First-principles data

With r2SCAN meta-GGA, we obtain for a molybdenum-on-ruthenium substitution in CsCl-type VRu (1 of 16 replaced) a density of states within about 0.4 eV of the Fermi level of 1.306 states/eV per atom.
Calculations on Zr8C4O [P-4m2, tetragonal] with HSE06 hybrid DFT yield a density of states within about 0.4 eV of the Fermi level of 0.370 states/eV per atom.
Calculations on a neutral missing gold atom in HfAuCu4 [F-43m, cubic] (periodic cell with 24 atoms) with DFT (PBEsol) yield a density of states within about 0.4 eV of the Fermi level of 0.457 states/eV per atom.
With r2SCAN meta-GGA, we obtain for Sc3Ir3Rh3AlGa2 [Imm2] a density of states within about 0.4 eV of the Fermi level of 0.223 states/eV per atom, a highest zone-centre vibration of the computed cell of 341.3 cm⁻¹ and an energy of mixing from ScIrRhGa and ScIrRhAl in the F-43m structure of -1.043 meV/atom.
With DFT (PBEsol), we obtain for NaLaVO4 [P4/nmm] (-0.75% uniaxial strain along [001]) (remark: not the ground state) a density of states within about 0.4 eV of the Fermi level of 0.462 states/eV per atom, a spin polarisation near the Fermi level of 66.89 %, a largest spin moment on one atom of 0.557 μB, an energy relative to the unstrained cell of 0.177 meV/atom and a uniaxial stress, positive in tension of -0.643 GPa.
Calculations on a neutral missing zirconium atom in Hf2ZrIrAu2Al3 [Amm2, orthorhombic] (periodic cell with 36 atoms) with r2SCAN meta-GGA yield a density of states within about 0.4 eV of the Fermi level of 0.518 states/eV per atom.
Calculations on Mn2IrO4 [Imma, orthorhombic] (Imma configuration, 62% heteroatomic pairs) with DFT (PBEsol) (remark: not the ground state) yield a density of states within about 0.4 eV of the Fermi level of 0.606 states/eV per atom, a spin polarisation near the Fermi level of -34.60 %, a highest zone-centre vibration of the computed cell of 617.3 cm⁻¹, a largest spin moment on one atom of 3.876 μB and an energy relative to the Cmmm order of 106.9 meV/atom.
Calculations on a neutral O vacancy (next to 2 Ga and 2 V) in VGa2O4 [Imma] (28-atom cell) with AM05 yield a density of states within about 0.4 eV of the Fermi level of 0.288 states/eV per atom, a net spin moment of the cell of 0.001 μB and a largest spin moment on one atom of 2.219 μB.
With rVV10, we obtain for ordered InSbTe2.5S0.5 [Cm, monoclinic] a density of states within about 0.4 eV of the Fermi level of 0.245 states/eV per atom, a highest zone-centre vibration of the computed cell of 209.5 cm⁻¹ and an energy of mixing from InSbS3 and InSbTe3 in the P3m1 structure of 11.55 meV/atom.
With r2SCAN meta-GGA, we obtain for an indium-on-zinc substitution (8-fold site) in Ir2AuZn3 [C2/m, monoclinic] (1 of 12 replaced) a density of states within about 0.4 eV of the Fermi level of 0.217 states/eV per atom.
With SCAN+rVV10, we obtain for a neutral missing aluminum atom in Sc2IrAl [P4/mmm, tetragonal] (periodic cell with 32 atoms) a density of states within about 0.4 eV of the Fermi level of 0.494 states/eV per atom.
With r2SCAN meta-GGA, we obtain for neutral antisite gallium on the hafnium sublattice (14-fold site) in Hf6CuGa2 [P-62m, hexagonal] (periodic cell with 27 atoms) a density of states within about 0.4 eV of the Fermi level of 0.761 states/eV per atom.
Calculations on PdAg2 [Pnma, orthorhombic] with r²SCAN+SOC yield a density of states within about 0.4 eV of the Fermi level of 0.320 states/eV per atom.
With optB88-vdW, we obtain for MoCuAl4 [P4/mmm, tetragonal] a density of states within about 0.4 eV of the Fermi level of 0.516 states/eV per atom.
Calculations on CoNiZrSi2 [F222, orthorhombic] (using the CoPdZrSi2 cell parameters) with HSE06 hybrid DFT yield a density of states within about 0.4 eV of the Fermi level of 0.289 states/eV per atom, a spin polarisation near the Fermi level of -1.95 % and a largest spin moment on one atom of 1.585 μB.
Calculations on neutral antisite tin on the zirconium sublattice (4-fold site) in Zr6AuSn2 [P31m, trigonal] (periodic cell with 27 atoms) with HSE06 hybrid DFT yield a density of states within about 0.4 eV of the Fermi level of 0.609 states/eV per atom.
With r2SCAN meta-GGA, we obtain for Ba4ZnCuH12 [Cmmm, orthorhombic] a density of states within about 0.4 eV of the Fermi level of 0.128 states/eV per atom.
Calculations on 1T-TiSe2 [P-3m1] with r2SCAN meta-GGA yield a density of states within about 0.4 eV of the Fermi level of 0.299 states/eV per atom.
Calculations on BaAg3Ga [I4mm, tetragonal] with OFR2 yield a density of states within about 0.4 eV of the Fermi level of 0.475 states/eV per atom.
Calculations on a neutral Ba interstitial in Ba4SrSn3O12 [Im-3m] (40-atom cell) with DFT (PBEsol) yield a density of states within about 0.4 eV of the Fermi level of 0.566 states/eV per atom.
With AM05, we obtain for a tin-on-germanium substitution (next to 4 Ge and 4 Hf) in HfAgGe2 [P4/nmm, tetragonal] (1 of 16 replaced) a density of states within about 0.4 eV of the Fermi level of 0.400 states/eV per atom.
Calculations on a neutral missing molybdenum atom (site 2 of 4) in TaMo15 [Pm-3m, cubic] (periodic cell with 32 atoms) with r2SCAN meta-GGA yield a density of states within about 0.4 eV of the Fermi level of 0.576 states/eV per atom.
With r²SCAN+SOC, we obtain for a neutral missing yttrium atom (site 2 of 4) in Y8C4Bi [C2/m, monoclinic] (periodic cell with 26 atoms) a density of states within about 0.4 eV of the Fermi level of 0.584 states/eV per atom.
With r²SCAN+SOC, we obtain for La8Bi2As3PTe2 [C2/m, monoclinic] a density of states within about 0.4 eV of the Fermi level of 0.339 states/eV per atom.
With TASK, we obtain for V3Pd7 [C2/m, monoclinic] (alternating spin-up and spin-down (010) planes) a density of states within about 0.4 eV of the Fermi level of 1.019 states/eV per atom and a largest spin moment on one atom of 2.352 μB.
Calculations on a neutral missing rhodium atom (site 1 of 3) in Sr2Rh4InAs3 [P-4m2, tetragonal] (periodic cell with 30 atoms) with DFT (PBEsol) yield a density of states within about 0.4 eV of the Fermi level of 0.565 states/eV per atom.
Calculations on Rh3Co13 [Cmm2] with DFT (PBEsol) yield a density of states within about 0.4 eV of the Fermi level of 1.149 states/eV per atom, a spin polarisation near the Fermi level of -23.62 % and a largest spin moment on one atom of 1.670 μB.
With rSCAN, we obtain for AlB2-type scandium diboride a density of states within about 0.4 eV of the Fermi level of 0.275 states/eV per atom.
Calculations on a neutral As interstitial in RuPdAs [F-43m] (48-atom cell) with HSE06 hybrid DFT yield a density of states within about 0.4 eV of the Fermi level of 0.292 states/eV per atom.
With HSE06 hybrid DFT, we obtain for TiNb2Ni3Cu3Al3 [Imm2] a density of states within about 0.4 eV of the Fermi level of 0.288 states/eV per atom and an energy of mixing from TiNiCuAl and NbNiCuAl in the F-43m structure of -17.83 meV/atom.
Calculations on a neutral missing tin atom (site 3 of 3) in Sr2MgGa3Sn4 [P-4m2, tetragonal] (periodic cell with 30 atoms) with DFT (PBEsol) (remark: doubtful: a label or description may not fit the structure that was computed) yield a density of states within about 0.4 eV of the Fermi level of 0.434 states/eV per atom.
Calculations on Li7Mg5Ni4Ag2 [Cm, monoclinic] with DFT (PBEsol) yield a density of states within about 0.4 eV of the Fermi level of 0.417 states/eV per atom and an energy of mixing from Mg6Ni2Ag and Li6Ni2Ag in the P-3m1 structure of -21.44 meV/atom.